First-principles data

Mo2LaB6 [Immm] by r²SCAN => free-carrier plasma frequency 4.52 eV, v_F,rms 5.13 ×10⁵ m/s, ρλ 13.1 ×10⁻¹⁶ Ω m², ω_p,min 4.09 eV, maximum Drude plasma frequency 4.78 eV, ρλ product along the best axis 11.0 ×10⁻¹⁶ Ω m²